Calculated properties

Crystal	Symmetry	Method	Optical dielectric constant (real part, 633 nm)	Optical dielectric constant (imaginary part, 633 nm)
Nb-Fe-Al compound NbFe4Al	F-43m	r2SCAN	1.5	22